Computed values

Nb₂Ru₂Al (C2/m, no. 12) by PBEsol+DMFT => electronic heat capacity coefficient γ 11.085 mJ/(mol K²)